DFT results

At the r2SCAN meta-GGA level, Ni5Al in C2/m shows an energy above hull of 36 meV/atom, a cohesive energy of 4.72 eV/atom, a states at Fermi level of 0.84 per eV per atom, an unenhanced Sommerfeld coefficient of 11.88 mJ/(mol K²) and a density of 8.19 g/cm³.
At the r2SCAN meta-GGA level, Cr2Pt9Zn in P4/mmm shows an energy above hull of 0.0 meV/atom, a cohesive energy of 5.32 eV/atom, a states at Fermi level of 0.95 per eV per atom, an unenhanced Sommerfeld coefficient of 26.8 mJ/(mol K²), a density of 18.01 g/cm³ and a formation energy with spin-orbit coupling of -0.337 eV/atom.